Computed values

C5H6Cl2HgI2N2 in P-1, No. 2
functional: r²SCAN+rVV10
formation energy relative to the convex hull: 312 meV atom⁻¹
atomization energy per atom: 3.92 eV per atom
crystal density: 3.48 g/cm3
formation energy per atom including spin-orbit coupling: -0.119 eV per atom

Mg2InAsN4 in Pmn21, No. 31
functional: HSE06
maximum directional lattice thermal conductivity κ_lat at room temperature (BTE with HSE06 force constants): 43.44 W/m-K

Rh4Cu6NiRu in P-1, No. 2
functional: PET-OMat-S (machine-learned potential)
B_0: 182 GPa

KY(BH4)4 in Cmcm, No. 63
functional: r²SCAN
formation energy per atom: -0.36 eV per atom

TiV3Mo8 in P-4m2
functional: r²SCAN
net spin moment: 0.21 Bohr magnetons per atom

MoSi2(001) [I4/mmm] grown on HfO2(111) [Fm-3m]
functional: r²SCAN+rVV10
remark: this method failed a lab check: work of separation
W_sep: 1.60 J m⁻²

C7H4N3OTl in P-1, No. 2
functional: r²SCAN+rVV10
Tl 6s electron count per atom (filled states): 1.9
Tl 6s-band center vs. VBM (occupied states): -3.46 eV
Tl 6p electron count per atom (filled states): 0.6
Tl 6p-band center vs. VBM (occupied states): -3.69 eV
C 2p electron count per atom (filled states): 2.6
C 2p-band center vs. VBM (occupied states): -5.60 eV

CeY3Pa4C8 in R-3m, No. 166, (01-12) surface
functional: r²SCAN
E_surf: 1.11 J m⁻²